First-principles data

FeSi-type ruthenium monosilicide (P213), vanadium-for-ruthenium substitution, 1 out of 16; DFT-LDA (remark: doubtful); substitutional energy 0.5 eV